Calculated properties

C$_4$H$_4$N$_2$O$_3$ in No. 2, pressure: 6 GPa | HSE06+D3 | computed lowest direct band-gap energy E$_{dir}$: 3.609 eV
C$_3$H$_3$BrN$_2$S$_3$ in No. 11 | HSE06+D3 | computed lowest direct band-gap energy E$_{dir}$: 2.591 eV
rhombohedral alite (C3S), uniaxial [0001] strain of +0.5% | HSE06 hybrid DFT | computed lowest direct band-gap energy E$_{dir}$: 4.838 eV
Al2AsSb in Pmm2, on the lattice of Ga2AsSb | HSE06 hybrid DFT | computed lowest direct band-gap energy E$_{dir}$: 1.239 eV
Cu$_2$InGaSe$_4$ in No. 121, constrained to the Cu$_2$InGaS$_4$ lattice | HSE06 hybrid DFT | computed lowest direct band-gap energy E$_{dir}$: 1.359 eV
C$_{28}$H$_{24}$N$_2$O$_4$S$_4$ in No. 2, pressure: 3 GPa | r²SCAN+D3(BJ) | computed lowest direct band-gap energy E$_{dir}$: 1.225 eV
In$_3$Al$_2$As$_2$Sb$_3$ in No. 8, (001) in-plane biaxial strain of +2% | HSEsol | computed lowest direct band-gap energy E$_{dir}$: 0.637 eV
CS2 in P42/mnm, at 3 GPa | DD-r²SCANH | computed lowest direct band-gap energy E$_{dir}$: 4.277 eV
CdHg$_3$S$_3$Se in No. 160 | HSE06 hybrid DFT | computed lowest direct band-gap energy E$_{dir}$: 0.328 eV
Sr$_2$AuBi in No. 225 | HSE06 hybrid DFT | computed lowest direct band-gap energy E$_{dir}$: 0.638 eV
Ag$_4$Au$_2$TaNbS$_8$ in No. 115 | RS-DDH | computed lowest direct band-gap energy E$_{dir}$: 2.907 eV
Hf$_4$SnS$_{10}$ in No. 12 | HSE06+D3 | computed lowest direct band-gap energy E$_{dir}$: 2.133 eV
lithium azide in No. 166, sheared by +2.25% between the [0001] and [1$\bar{1}$00] axes | HSE06 hybrid DFT | computed lowest direct band-gap energy E$_{dir}$: 5.408 eV
GeSb2SeTe3 in Pm, -2% biaxial strain in the (001) plane | DFT-LDA (remark: doubtful: the gap is so narrow that the bands may be crossed or inverted) | computed lowest direct band-gap energy E$_{dir}$: 0.219 eV
KLiMg$_3$O$_4$ in No. 8 | r2SCAN meta-GGA | computed lowest direct band-gap energy E$_{dir}$: 4.219 eV
Zn3SSeTe in Imm2, -3% axial strain in the [010] direction | GGA-PBEsol | computed lowest direct band-gap energy E$_{dir}$: 0.861 eV